| Crystal | Symmetry | Theory | Result |
|---|---|---|---|
| platinum boride PtB | R-3m, no. 166 | PBEsol | volume of the conventional unit cell (hexagonal axes) 137.0 Å³; number of formula units Z 6 |
| Cd3SeTe2 | Cc, no. 9 | bond-order (force field) | unit-cell volume (24 atoms) 761.6 Å³ |